Calculations on MnAlTe4 (space group P2/m) with r2SCAN+rVV10 yield a net magnetisation M of the isolated layer of 2.89 μB per formula unit, a layer thickness d (between outermost atomic centres) of 3.34 Å, a bulk layer spacing d of 6.31 Å and a shortest interlayer contact of 3.84 Å.

Calculations on Pd3VTe8 (space group C2/m) with r2SCAN+rVV10 yield a net magnetisation M of the isolated layer of 1.78 μB per formula unit, a layer thickness d (between outermost atomic centres) of 3.09 Å, a bulk layer spacing d of 5.40 Å and a shortest interlayer contact of 3.36 Å.